Calculated properties

CoB (F-43m) was studied in r²SCAN+rVV10, where its conventional cell volume equals 81.76 Å³, its number of formula units Z equals 4 and its volume per atom equals 10.22 Å³.
Within DFT (r2SCAN), monoclinic RuCu2O5 (#12) is found to have a unit cell volume of 421.8 Å³ and a number of formula units Z of 4.
Within PBEsol+D3(BJ), triclinic C2H6N10S2 (#2) is found to have a cell volume V (Z = 1) of 203.6 Å³.
tetragonal WTi3Zr2C6 (#123) was studied in hybrid DFT (HSE06), where its unit-cell volume (12 atoms) equals 132.1 Å³.
Within DFT (r2SCAN), Y7Cu16Sc8GaTe32 (Cm) is found to have a cell volume V (128 atoms) of 3508 Å³.
cubic Dy6LiS8 (#225) was studied in DFT (r2SCAN), where its conventional cell volume (60 atoms) equals 1312 Å³.
Within DFT (r2SCAN), LaZn3Al (Cmme) is found to have a cell volume V (Z = 4) of 392.0 Å³ and a volume per atom of 19.60 Å³.
Within DFT (r2SCAN), orthorhombic LuGdO3 (#62) is found to have a volume of the conventional unit cell (20 atoms) of 274.8 Å³.
Within DFT (PBEsol), rhombohedral PtTe (#166) is found to have a unit cell volume (hexagonal axes, Z = 6) of 268.0 Å³ and a volume per atom of 22.33 Å³.
trigonal Pd2TlSe3 (#164) was studied in r²SCAN+rVV10, where its conventional cell volume (Z = 2) equals 270.1 Å³ and its volume per atom equals 22.51 Å³.
Within AM05, tetragonal In3P2As (#119) is found to have a cell volume of 317.2 Å³ and a number of formula units Z of 2.
Within hybrid DFT (HSE06), hexagonal MnScGe (#189) is found to have a conventional cell volume (Z = 3) of 163.5 Å³.
Within DFT (PBEsol), CaSn2S3 (P-3m1) is found to have a cell volume (6 atoms) of 141.9 Å³.
Within DFT (r2SCAN), avicennite (Tl2O3) is found to have a unit cell volume (Z = 16) of 1192 Å³.
rhombohedral Au4SrP2 (#166) was studied in hybrid DFT (HSE06), where its cell volume (hexagonal axes, Z = 3) equals 418.6 Å³.
tetragonal NiNbTa2 (#123) was studied in DFT (PBEsol), where its unit cell volume (4 atoms) equals 63.30 Å³ and its volume per atom equals 15.82 Å³.